Compound  System  Theory  Remark  Result
Na_i at the SiO2/Si(001) interface (interface model with a dimer)  1.69×10¹⁴ per cm²  r2SCAN  an idealized interface; this method failed its lab check  segregation energy (from the interior of Si) -2.93 eV
Cu as an interstitial at the interface of Ge on Si(111)  1.95×10¹⁴ per cm²  HSE06  another sort of site lies lower  segregation energy (from the interior of Si) 0.01 eV; segregation energy (from the interior of Ge) -0.44 eV; partition energy (inside Ge less inside Si) 0.45 eV
Se in place of As at the interface of In0.5Al0.5As on In0.5Ga0.5As(001)  0.72×10¹⁴ per cm²  r2SCAN  -  segregation energy (from the interior of In0.5Ga0.5As) 0.07 eV; segregation energy (from the interior of In0.5Al0.5As) -0.13 eV
C in place of Ge or Si at the interface of Si0.5Ge0.5 on Si(111)  0.65×10¹⁴ per cm²  r2SCAN  the alloy is an ordered stand-in  segregation energy (from the interior of Si) -0.05 eV; segregation energy (from the interior of Si0.5Ge0.5) -0.09 eV; shift of the band offsets (Si0.5Ge0.5 less Si) -0.01 eV
magnesium sitting on aluminum or gallium sites where the Al0.25Ga0.75N layer meets the underlying GaN(0001)  2.85×10¹⁴ per cm²  HSE06  -  segregation energy (from the interior of GaN) 0.00 eV; segregation energy (from the interior of Al0.25Ga0.75N) -0.05 eV; partition energy (inside Al0.25Ga0.75N less inside GaN) 0.04 eV
antimony replacing germanium or silicon at the interface of C49-TiSi2(010) on Si0.5Ge0.5(001)  0.81×10¹⁴ per cm²  r2SCAN  the reference site may not be converged; an idealized interface; this method failed its lab check  segregation energy (from the interior of Si0.5Ge0.5) -1.09 eV; segregation energy (from the interior of C49-TiSi2) -1.82 eV
O as an interstitial at the interface of NiSi0.5Ge0.5(10-1) on Si0.5Ge0.5(111)  1.88×10¹⁴ per cm²  HSE06  another sort of site lies lower; an idealized interface; the same calculation in r2SCAN failed its lab check  segregation energy (from the interior of Si0.5Ge0.5) -0.55 eV; segregation energy (from the interior of NiSi0.5Ge0.5) -3.52 eV; partition energy (inside NiSi0.5Ge0.5 less inside Si0.5Ge0.5) 2.97 eV; shift of the electron barrier (doped less clean) -0.01 eV
La in place of Ti at the interface of C49-TiSi2(010) on Si(001)  1.69×10¹⁴ per cm²  r2SCAN  the contact is strongly strained; a lone dopant may differ; an idealized interface; this method failed its lab check  segregation energy (from the interior of C49-TiSi2) -3.61 eV
Cd in place of Al, Ga or In at the interface of In0.5Al0.5P on In0.5Ga0.5P(001)  1.55×10¹⁴ per cm²  HSE06  -  segregation energy (from the interior of In0.5Ga0.5P) 0.02 eV; segregation energy (from the interior of In0.5Al0.5P) -0.10 eV; partition energy (inside In0.5Al0.5P less inside In0.5Ga0.5P) 0.12 eV
Co-for-Ti substitution at the TiSi2(010)/Si(001) interface, TiSi2 in the C54 phase  1.35×10¹⁴ per cm²  HSE06  another sort of site lies lower; the contact is strongly strained; an idealized interface; the same calculation in r2SCAN failed its lab check  segregation energy (from the interior of C54-TiSi2) -1.38 eV
F as an interstitial at the interface of NiSi2(001) on Si(001)  0.84×10¹⁴ per cm²  r2SCAN  another sort of site lies lower; an idealized interface; this method failed its lab check  segregation energy (from the interior of Si) -1.15 eV; segregation energy (from the interior of NiSi2) -2.40 eV; shift of the electron barrier (doped less clean) 0.09 eV
Bi_Si at the NiSi(212)/Si(001) interface  0.56×10¹⁴ per cm²  r2SCAN  the contact is strongly strained; the reference site may not be converged; an idealized interface; this method failed its lab check  segregation energy (from the interior of Si) -0.89 eV; segregation energy (from the interior of NiSi) -1.78 eV
substitutional Ga on Ge or Si sites at the Ge/Si(001) interface  1.69×10¹⁴ per cm²  r2SCAN  -  segregation energy (from the interior of Si) -0.53 eV; segregation energy (from the interior of Ge) 0.11 eV; partition energy (inside Ge less inside Si) -0.64 eV
interstitially incorporated H at the TiSi2(010)/Si(001) interface, TiSi2 in the C54 phase  1.35×10¹⁴ per cm²  HSE06  the contact is strongly strained; an idealized interface; the same calculation in r2SCAN failed its lab check  segregation energy (from the interior of Si) -1.80 eV; segregation energy (from the interior of C54-TiSi2) -0.37 eV; partition energy (inside C54-TiSi2 less inside Si) -1.43 eV
B in place of Si at the interface of WSi2(110) on Si(001)  1.12×10¹⁴ per cm²  r2SCAN  the reference site may not be converged; an idealized interface; this method failed its lab check  segregation energy (from the interior of Si) -1.14 eV; segregation energy (from the interior of WSi2) -1.70 eV; partition energy (inside WSi2 less inside Si) 0.55 eV
substitutional Sn on Ge or Si sites at the Si0.75Ge0.25/Si(110) interface  1.19×10¹⁴ per cm²  r2SCAN  the alloy is an ordered stand-in  segregation energy (from the interior of Si) -0.02 eV; segregation energy (from the interior of Si0.75Ge0.25) -0.02 eV; partition energy (inside Si0.75Ge0.25 less inside Si) 0.01 eV; shift of the band offsets (Si0.75Ge0.25 less Si) 0.00 eV
Be in place of Si at the interface of GaP on Si(001)  1.69×10¹⁴ per cm²  r2SCAN  -  segregation energy (from the interior of Si) -1.06 eV
O in place of As at the interface of TiN(001) on In0.5Ga0.5As(001)  1.44×10¹⁴ per cm²  r2SCAN  an idealized interface; this method failed its lab check on Si and Ge  segregation energy (from the interior of In0.5Ga0.5As) -1.63 eV
CoSi2(001) contact on Si0.5Ge0.5(001) with Sn at the Ge or Si site of the interface  0.81×10¹⁴ per cm²  r2SCAN  the contact is strongly strained; an idealized interface; this method failed its lab check  segregation energy (from the interior of Si0.5Ge0.5) -0.03 eV; segregation energy (from the interior of CoSi2) -0.94 eV